Computed values

- NbO6V2 (P1): r2SCAN+U volume of the conventional unit cell (9 atoms) 103.0 Å³
- AuCl4Ga (Cmmm): LDA volume of the conventional unit cell (Z = 2) 262.8 Å³
- CrSi2Ti2 (P4/mbm): r²SCAN volume of the conventional unit cell (Z = 2) 142.6 Å³
- Ba3P4S16Tb2 (Pbcn): r2SCAN0 volume of the conventional unit cell 2532 Å³, number of atoms in the cell 100, volume per atom 25.32 Å³